First-principles data

In5Sn4Bi2 (C2/m) by r²SCAN -> DOS(EF) (with SOC) 0.45 per eV per atom
Mg2Ir3Al9 (Cmcm) by r²SCAN -> DOS(EF) (with SOC) 0.31 per eV per atom, cohesive energy including spin-orbit coupling 4.52 eV atom⁻¹
BaSnSe2F (P4/nmm) by r²SCAN+rVV10 -> DOS(EF) (with SOC) 0.31 per eV per atom
Y6Zn5Sn (Cmmm) by r²SCAN -> DOS(EF) (with SOC) 0.80 per eV per atom
BaPdAuSb2 (P2_1/m) by r²SCAN+rVV10 -> DOS(EF) (with SOC) 0.34 per eV per atom
CuScHfSe4 (Imma) by r²SCAN -> DOS(EF) (with SOC) 0.007 per eV per atom
HfNbB3 (Cmcm) by r²SCAN -> DOS(EF) (with SOC) 0.14 per eV per atom, cohesive energy including spin-orbit coupling 7.16 eV atom⁻¹
La3PdAu2 (Cmmm) by r²SCAN -> DOS(EF) (with SOC) 0.79 per eV per atom
PdCr2Ta4Se12 (C2/m) by r²SCAN+rVV10 -> DOS(EF) (with SOC) 0.25 per eV per atom
ZrPd12Bi3 (P4/mmm) by r²SCAN -> DOS(EF) (with SOC) 0.65 per eV per atom
La8RuAu2C (P-1) by r²SCAN -> DOS(EF) (with SOC) 0.80 per eV per atom
TaRu6In5 (Cmmm) by r²SCAN -> DOS(EF) (with SOC) 0.60 per eV per atom
SrPt2Si2 (P4/nmm) by r²SCAN -> DOS(EF) (with SOC) 0.42 per eV per atom
LaPtAuGa2 (P4/nmm) by r²SCAN -> DOS(EF) (with SOC) 0.55 per eV per atom
Ca2PtSi2 (P4/mbm) by r²SCAN -> DOS(EF) (with SOC) 0.37 per eV per atom, cohesive energy including spin-orbit coupling 4.52 eV atom⁻¹
BaIn6Bi2 (P4/mmm) by r²SCAN+rVV10 -> DOS(EF) (with SOC) 0.50 per eV per atom
Na2Cu2UTe4 (C2/m) by r²SCAN+rVV10 -> DOS(EF) (with SOC) 0.29 per eV per atom
La4Ir (Cmce) by r²SCAN -> DOS(EF) (with SOC) 0.96 per eV per atom, cohesive energy including spin-orbit coupling 4.72 eV atom⁻¹
SrBi3 (Pm-3m) by r²SCAN+rVV10 -> DOS(EF) (with SOC) 0.46 per eV per atom
Hf2MoSb (P4/mmm) by r²SCAN -> DOS(EF) (with SOC) 0.57 per eV per atom
GaHfSe (P4/nmm) by r²SCAN -> DOS(EF) (with SOC) 0.41 per eV per atom
IrGaAl4 (I41/amd) by r²SCAN -> DOS(EF) (with SOC) 0.30 per eV per atom
Ta2Nb3C4 (C2/m) by r²SCAN -> DOS(EF) (with SOC) 0.27 per eV per atom, cohesive energy including spin-orbit coupling 7.84 eV atom⁻¹
ScMgAuIn (F-43m) by r²SCAN -> DOS(EF) (with SOC) 0.32 per eV per atom
Li2PtP (R3m) by r²SCAN -> DOS(EF) (with SOC) 0.30 per eV per atom, cohesive energy including spin-orbit coupling 3.72 eV atom⁻¹
HfMn2 (P6_3/mmc) by r²SCAN -> DOS(EF) (with SOC) 0.49 per eV per atom, cohesive energy including spin-orbit coupling 4.36 eV atom⁻¹
Ti6SnBi (Amm2) by r²SCAN -> DOS(EF) (with SOC) 0.57 per eV per atom
TaRu2 (Pnma) by r²SCAN -> DOS(EF) (with SOC) 0.62 per eV per atom, cohesive energy including spin-orbit coupling 6.89 eV atom⁻¹
Tl2ScPaTe4 (P2/m) by r²SCAN+rVV10 -> DOS(EF) (with SOC) 0.45 per eV per atom
Ti4Au3Al2 (C2/m) by r²SCAN -> DOS(EF) (with SOC) 0.56 per eV per atom
Mn2Pd8Sb (C2/m) by r²SCAN -> DOS(EF) (with SOC) 0.35 per eV per atom
PdPtAu (C2/m) by r²SCAN -> DOS(EF) (with SOC) 0.83 per eV per atom